Calculated properties

- AtCl₄Rb₅ (space group C2/m, No. 12): r2SCAN+rVV10 conventional cell volume 761.6 Å³, number of atoms in the cell 20
- CsNiO₂ (space group Cmce, No. 64): r2SCAN+U volume of the unit cell (Z = 16) 1308 Å³
- zircon-type lutetium orthovanadate (space group I4₁/amd, No. 141): r2SCAN meta-GGA conventional cell volume 305.9 Å³, number of atoms in the cell 24, volume per atom 12.75 Å³
- low quartz (silica): GGA-PBEsol volume of the conventional unit cell (Z = 3) 116.1 Å³